compound	space group	method	bulk modulus [GPa]
hexagonal Ti<sub>5</sub>ZnAl<sub>3</sub>	P6<sub>3</sub>/mcm	r2SCAN meta-GGA	117
Sc3VP4	P3m1	PET-OMat-S (machine-learned potential)	102
tetragonal InSn<sub>2</sub>Cl<sub>5</sub>	I4/mcm	r²SCAN+rVV10	19
cubic Am<sub>2</sub>Ge<sub>2</sub>O<sub>7</sub>	Fd-3m	r2SCAN meta-GGA	202